Calculated properties

NaLiTe in Pnma by r²SCAN+rVV10 => maximum phonon frequency 348 cm⁻¹, maximum ωLO(Γ) 345 cm⁻¹, arithmetic mean of the phonon frequencies 171 cm⁻¹, Debye temperature from the mean lattice vibrational frequency 328 K, largest frequency gap in the phonon band structure 80 cm⁻¹, phonon zero-point energy EZP 31.8 meV per atom
6H-Ba₃CeO₉Ru₂ by r²SCAN (remark: has imaginary modes; may be too low, without LO-TO splitting) => maximum phonon frequency 720 cm⁻¹
Ca2Si in Fm-3m by r²SCAN => maximum phonon frequency 292 cm⁻¹, maximum ωLO(Γ) 292 cm⁻¹, arithmetic mean of the phonon frequencies 176 cm⁻¹, Debye temperature from the mean lattice vibrational frequency 337 K, largest frequency gap in the phonon band structure 0 cm⁻¹, phonon zero-point energy EZP 32.7 meV per atom
Fe7Co in P4/mmm by r²SCAN => maximum phonon frequency 317 cm⁻¹, arithmetic mean of the phonon frequencies 225 cm⁻¹, Debye temperature from the mean lattice vibrational frequency 432 K, largest frequency gap in the phonon band structure 0 cm⁻¹, phonon zero-point energy EZP 41.8 meV per atom, specific heat at constant volume at 298 K 0.400 kJ/(kg K)
Ba2SiN2 in Cmce by r²SCAN (remark: may be too low, without LO-TO splitting) => maximum phonon frequency 877 cm⁻¹
MgN₂Zr in R3̄m, rhombohedral by r²SCAN => maximum phonon frequency 676 cm⁻¹, maximum ωLO(Γ) 676 cm⁻¹, arithmetic mean of the phonon frequencies 367 cm⁻¹, Debye temperature from the mean lattice vibrational frequency 703 K, largest frequency gap in the phonon band structure 0 cm⁻¹, phonon zero-point energy EZP 68.2 meV per atom
C14 Laves phase BaMg₂ by r²SCAN => maximum phonon frequency 221 cm⁻¹, arithmetic mean of the phonon frequencies 121 cm⁻¹, Debye temperature from the mean lattice vibrational frequency 233 K, largest frequency gap in the phonon band structure 30 cm⁻¹, phonon zero-point energy EZP 22.5 meV per atom, specific heat at constant volume at 298 K 0.389 kJ/(kg K)
Ca₂IrO₆Sn in P2₁/c, monoclinic by r²SCAN => maximum phonon frequency 711 cm⁻¹, arithmetic mean of the phonon frequencies 336 cm⁻¹, Debye temperature from the mean lattice vibrational frequency 645 K, largest frequency gap in the phonon band structure 39 cm⁻¹, phonon zero-point energy EZP 62.5 meV per atom, specific heat at constant volume at 298 K 0.403 kJ/(kg K)
antifluorite Rb2O in Fm-3m by r²SCAN+rVV10 => maximum phonon frequency 314 cm⁻¹, maximum ωLO(Γ) 314 cm⁻¹, arithmetic mean of the phonon frequencies 130 cm⁻¹, Debye temperature from the mean lattice vibrational frequency 249 K, largest frequency gap in the phonon band structure 23 cm⁻¹, phonon zero-point energy EZP 24.1 meV per atom
BeF₃K in P2₁2₁2₁, orthorhombic by r²SCAN => maximum phonon frequency 1029 cm⁻¹, maximum ωLO(Γ) 1029 cm⁻¹, arithmetic mean of the phonon frequencies 346 cm⁻¹, Debye temperature from the mean lattice vibrational frequency 665 K, largest frequency gap in the phonon band structure 62 cm⁻¹, phonon zero-point energy EZP 64.4 meV per atom
La₃MnS₆ in Cmc2₁, orthorhombic by r²SCAN+rVV10 (remark: may be too low, without LO-TO splitting) => maximum phonon frequency 352 cm⁻¹
Ag₅Cl₁₂In₂ in C2/m, monoclinic by r²SCAN+rVV10 (remark: may be too low, without LO-TO splitting) => maximum phonon frequency 292 cm⁻¹
AlO₆Sc₃ in Cmc2₁, orthorhombic by r²SCAN => maximum phonon frequency 848 cm⁻¹, maximum ωLO(Γ) 848 cm⁻¹, arithmetic mean of the phonon frequencies 405 cm⁻¹, Debye temperature from the mean lattice vibrational frequency 777 K, largest frequency gap in the phonon band structure 17 cm⁻¹, phonon zero-point energy EZP 75.3 meV per atom
S₃SeW₂ in P6̄m2, hexagonal by r²SCAN+rVV10 => maximum phonon frequency 437 cm⁻¹, arithmetic mean of the phonon frequencies 260 cm⁻¹, Debye temperature from the mean lattice vibrational frequency 499 K, largest frequency gap in the phonon band structure 0 cm⁻¹, phonon zero-point energy EZP 48.3 meV per atom, specific heat at constant volume at 298 K 0.238 kJ/(kg K)
BaZnMnTe3 in Cmcm by r²SCAN+rVV10 => maximum phonon frequency 199 cm⁻¹, maximum ωLO(Γ) 198 cm⁻¹, arithmetic mean of the phonon frequencies 99 cm⁻¹, Debye temperature from the mean lattice vibrational frequency 190 K, largest frequency gap in the phonon band structure 8 cm⁻¹, phonon zero-point energy EZP 18.4 meV per atom
C₄F₁₂N₂O₈S₄Zn in P2₁/c, monoclinic by r²SCAN+rVV10 => maximum phonon frequency 1379 cm⁻¹, maximum ωLO(Γ) 1379 cm⁻¹, arithmetic mean of the phonon frequencies 534 cm⁻¹, Debye temperature from the mean lattice vibrational frequency 1024 K, largest frequency gap in the phonon band structure 208 cm⁻¹, phonon zero-point energy EZP 99.3 meV per atom
In₂Mg₂SSe₄ in P3̄m1, trigonal by r²SCAN+rVV10 => maximum phonon frequency 323 cm⁻¹, maximum ωLO(Γ) 323 cm⁻¹, arithmetic mean of the phonon frequencies 158 cm⁻¹, Debye temperature from the mean lattice vibrational frequency 303 K, largest frequency gap in the phonon band structure 0 cm⁻¹, phonon zero-point energy EZP 29.4 meV per atom
Er2SiO5 in P21/c by r²SCAN => maximum phonon frequency 1080 cm⁻¹, maximum ωLO(Γ) 1074 cm⁻¹, arithmetic mean of the phonon frequencies 407 cm⁻¹, Debye temperature from the mean lattice vibrational frequency 780 K, largest frequency gap in the phonon band structure 229 cm⁻¹, phonon zero-point energy EZP 75.6 meV per atom
rhombohedral Bi in R3̄m, rhombohedral by r²SCAN+rVV10 => maximum phonon frequency 122 cm⁻¹, arithmetic mean of the phonon frequencies 72 cm⁻¹, Debye temperature from the mean lattice vibrational frequency 138 K, largest frequency gap in the phonon band structure 19 cm⁻¹, phonon zero-point energy EZP 13.4 meV per atom, specific heat at constant volume at 298 K 0.118 kJ/(kg K); vs measured: Debye temperature 118 K (calorimetric, low-temperature limit)
O₃VZn in Cmcm, orthorhombic by r²SCAN+U => maximum phonon frequency 1058 cm⁻¹, maximum ωLO(Γ) 1055 cm⁻¹, arithmetic mean of the phonon frequencies 373 cm⁻¹, Debye temperature from the mean lattice vibrational frequency 715 K, largest frequency gap in the phonon band structure 258 cm⁻¹, phonon zero-point energy EZP 69.4 meV per atom
In₃PS₃ in Pmn2₁, orthorhombic by r²SCAN+rVV10 => maximum phonon frequency 381 cm⁻¹, maximum ωLO(Γ) 381 cm⁻¹, arithmetic mean of the phonon frequencies 196 cm⁻¹, Debye temperature from the mean lattice vibrational frequency 377 K, largest frequency gap in the phonon band structure 30 cm⁻¹, phonon zero-point energy EZP 36.5 meV per atom
O₄RhSr₂ in I4₁/acd, tetragonal by r²SCAN (remark: may be too low, without LO-TO splitting) => maximum phonon frequency 659 cm⁻¹
CsHo2Ag3Te5 in Cmcm by r²SCAN+rVV10 => maximum phonon frequency 155 cm⁻¹, maximum ωLO(Γ) 155 cm⁻¹, arithmetic mean of the phonon frequencies 89 cm⁻¹, Debye temperature from the mean lattice vibrational frequency 172 K, largest frequency gap in the phonon band structure 0 cm⁻¹, phonon zero-point energy EZP 16.6 meV per atom
BaH₄O₄P₂ in Ccce, orthorhombic by r²SCAN+rVV10 => maximum phonon frequency 2433 cm⁻¹
Er₃GaNiS₇ in P6₃, hexagonal by r²SCAN => maximum phonon frequency 406 cm⁻¹, maximum ωLO(Γ) 406 cm⁻¹, arithmetic mean of the phonon frequencies 199 cm⁻¹, Debye temperature from the mean lattice vibrational frequency 382 K, largest frequency gap in the phonon band structure 50 cm⁻¹, phonon zero-point energy EZP 37.0 meV per atom
CHKN2 in P212121 by r²SCAN+rVV10 => maximum phonon frequency 3310 cm⁻¹, arithmetic mean of the phonon frequencies 722 cm⁻¹, Debye temperature from the mean lattice vibrational frequency 1385 K, largest frequency gap in the phonon band structure 1066 cm⁻¹, phonon zero-point energy EZP 134.3 meV per atom, specific heat at constant volume at 298 K 0.968 kJ/(kg K)
AgPdF3 in P21/m by r²SCAN => maximum phonon frequency 579 cm⁻¹, maximum ωLO(Γ) 579 cm⁻¹, arithmetic mean of the phonon frequencies 230 cm⁻¹, Debye temperature from the mean lattice vibrational frequency 442 K, largest frequency gap in the phonon band structure 36 cm⁻¹, phonon zero-point energy EZP 42.8 meV per atom
Ti3Pt4Sb4 in I-42m by r²SCAN => maximum phonon frequency 280 cm⁻¹, maximum ωLO(Γ) 276 cm⁻¹, arithmetic mean of the phonon frequencies 164 cm⁻¹, Debye temperature from the mean lattice vibrational frequency 315 K, largest frequency gap in the phonon band structure 32 cm⁻¹, phonon zero-point energy EZP 30.5 meV per atom
B-type Lu₂O₃ by r²SCAN => maximum phonon frequency 650 cm⁻¹, maximum ωLO(Γ) 643 cm⁻¹, arithmetic mean of the phonon frequencies 308 cm⁻¹, Debye temperature from the mean lattice vibrational frequency 590 K, largest frequency gap in the phonon band structure 0 cm⁻¹, phonon zero-point energy EZP 57.2 meV per atom; vs measured: Lu2O3 (Mn2O3 type, Ia-3): Debye temperature 376.1 K (polycrystal, 293 K, from elastic constants, 96% dense)
Mg₂O₆TeZn in R3, rhombohedral by r²SCAN => maximum phonon frequency 749 cm⁻¹, maximum ωLO(Γ) 749 cm⁻¹, arithmetic mean of the phonon frequencies 391 cm⁻¹, Debye temperature from the mean lattice vibrational frequency 749 K, largest frequency gap in the phonon band structure 24 cm⁻¹, phonon zero-point energy EZP 72.7 meV per atom
Cd₃O₂S in Cc, monoclinic by r²SCAN => maximum phonon frequency 463 cm⁻¹, maximum ωLO(Γ) 457 cm⁻¹, arithmetic mean of the phonon frequencies 226 cm⁻¹, Debye temperature from the mean lattice vibrational frequency 433 K, largest frequency gap in the phonon band structure 60 cm⁻¹, phonon zero-point energy EZP 42.0 meV per atom
Mn₂O₈SnSr₂ in C2/m, monoclinic by r²SCAN+U => maximum phonon frequency 679 cm⁻¹, maximum ωLO(Γ) 674 cm⁻¹, arithmetic mean of the phonon frequencies 362 cm⁻¹, Debye temperature from the mean lattice vibrational frequency 695 K, largest frequency gap in the phonon band structure 0 cm⁻¹, phonon zero-point energy EZP 67.4 meV per atom